First-principles data

NiSb2O4 (P42/mbc)
functional: r2SCAN+DMFT at 600 K with no U on the anions, paramagnetic, at long wavelengths
static electronic refractive index (DFT+DMFT): 2.203

NiAgCu4Al2 (R3m)
functional: PBEsol
D(E) averaged from about 0.4 eV below to about 0.4 eV above EF: 0.301 states/eV per atom

Zr6FeAl2H10 (P-62c)
functional: r2SCAN
DOS at the Fermi level: 0.28 per eV per atom

Co2Sb2O5 (Pnnm)
functional: r2SCAN+U+rVV10
D_calc: 5.65 g/cm³
signed distance to the hull of all other phases (positive above): 87 meV/atom